Simulation summary

crystal & space group & theory & remark & energy given off on taking up solid Al [eV per Al atom] \\
\hline
Tl$_{2}$ZrO$_{3}$ & Pnma & DFT-r2SCAN & the crystal is unstable & 5.44 \\